We ran GGA-PBEsol on trigonal YTaNb26V26C54 (space group P-3m1, #164) and found that its unit-cell volume (Z = 1) is 1081 Å³ and its volume per atom is 10.01 Å³. We ran r2SCAN+U on orthorhombic cobalt oxide hydroxide (CoO(OH)) (space group Pmn21, #31) and found that its volume of the conventional unit cell (8 atoms) is 54.80 Å³ and its volume per atom is 6.850 Å³. We ran r²SCAN on cubic V6PtSi (space group Pm-3, #200) and found that its volume of the unit cell is 106.1 Å³, its number of formula units Z is 1 and its volume per atom is 13.26 Å³. When monoclinic Pb2CuWO6 (space group C2/m, #12) is calculated with r²SCAN, the unit cell volume is 259.9 Å³ and the number of formula units Z is 2. When tetragonal TiNbMoAl (space group P4mm, #99) is calculated with PET-OMat-S (machine-learned potential), the cell volume is 66.48 Å³ and the number of formula units Z is 1. We ran PW91 on tetragonal barium orthotitanate (Ba2TiO4) (space group I4/mmm, #139) and found that its conventional cell volume is 219.1 Å³, its number of atoms in the cell is 14 and its volume per atom is 15.65 Å³. We ran GGA-PBEsol on PbHgSe2 (space group R-3m) and found that its cell volume (hexagonal axes, Z = 3) is 306.0 Å³. When hexagonal CsYO2 (space group P63/mmc, #194) is calculated with r²SCAN, the cell volume (Z = 2) is 148.2 Å³ and the volume per atom is 18.52 Å³. When tetragonal LaTh4N5 (space group I4/m, #87) is calculated with r²SCAN, the cell volume (Z = 2) is 349.6 Å³. We ran GGA-PBEsol on tetragonal Ir3Zn (space group I4/mmm, #139) and found that its unit cell volume is 110.5 Å³, its number of atoms in the cell is 8 and its volume per atom is 13.81 Å³. When U2Ni3B (space group P63/mmc) is calculated with r²SCAN, the unit-cell volume is 159.6 Å³ and the number of formula units Z is 2. When trigonal Sc3C2I (space group P-3m1, #164) is calculated with r²SCAN, the unit-cell volume (6 atoms) is 102.5 Å³.